Q: What does DFT-r2SCAN give for Os$_4$BaSb$_{12}$ skutterudite?
A: The RMS Fermi velocity v$_F$,rms is 2.21 10⁵ m/s, the plasma frequency ω$_p$ along a is 1.92 eV, the b-axis plasma frequency is 1.92 eV and the c-axis plasma energy ħω_p is 1.92 eV.

Q: What does DFT-r2SCAN give for Sc$_3$TeSe (P6$_3$mc)?
A: The RMS Fermi velocity v$_F$,rms is 1.84 10⁵ m/s, the plasma frequency ω$_p$ along a is 1.77 eV, the b-axis plasma frequency is 1.77 eV and the c-axis plasma energy ħω_p is 1.08 eV.

Q: What does DFT-r2SCAN give for MnP-type RhSb?
A: The RMS Fermi velocity v$_F$,rms is 4.91 10⁵ m/s, the plasma frequency ω$_p$ along a is 3.35 eV, the b-axis plasma frequency is 3.84 eV and the c-axis plasma energy ħω_p is 3.42 eV.

Q: What does DFT-r2SCAN give for Ta$_6$Te$_5$ (Cmcm)?
A: The RMS Fermi velocity v$_F$,rms is 1.87 10⁵ m/s, the plasma frequency ω$_p$ along a is 0.32 eV, the b-axis plasma frequency is 0.75 eV, the c-axis plasma energy ħω_p is 1.96 eV and the r2SCAN plasma frequency anisotropy ω$_p$,max/ω$_p$,mid is 2.6.

Q: What does DFT-r2SCAN give for Hf$_3$ScN$_4$ (Pm$\bar{3}$m)?
A: The RMS Fermi velocity v$_F$,rms is 10.65 10⁵ m/s, the plasma frequency ω$_p$ along a is 8.01 eV, the b-axis plasma frequency is 8.01 eV and the c-axis plasma energy ħω_p is 8.01 eV.

Q: What does DFT-r2SCAN give for Al$_5$Co$_6$Ge (Cmmm)?
A: The RMS Fermi velocity v$_F$,rms is 6.18 10⁵ m/s.

Q: What does DFT-r2SCAN give for NbTi$_3$C$_4$ (Cmmm)?
A: The RMS Fermi velocity v$_F$,rms is 6.71 10⁵ m/s, the plasma frequency ω$_p$ along a is 5.14 eV, the b-axis plasma frequency is 5.19 eV and the c-axis plasma energy ħω_p is 5.11 eV.

Task: estimate the DFT-r2SCAN result for Sn$_2$In$_3$Cd (P4/mmm).
Answer: RMS Fermi velocity v$_F$,rms 12.46 10⁵ m/s, plasma frequency ω$_p$ along a 8.64 eV, b-axis plasma frequency 8.64 eV and c-axis plasma energy ħω_p 7.52 eV

Q: What does DFT-r2SCAN give for Cu5Si3 (P63/mcm)?
A: The RMS Fermi velocity v$_F$,rms is 5.46 10⁵ m/s, the plasma frequency ω$_p$ along a is 4.30 eV, the b-axis plasma frequency is 4.30 eV and the c-axis plasma energy ħω_p is 4.97 eV.